{"formula": "beta-Fe2PO5", "sg": "I41/amd", "xc": "MACE-MPA-0 (machine-learned potential)", "cell volume V [Å³]": 373.2, "number of atoms in the cell": 32}
{"formula": "LaIn3", "sg": "Pm-3m", "xc": "PET-MAD-S 1.6 (machine-learned potential)", "cell volume V [Å³]": 106.4, "number of atoms in the cell": 4}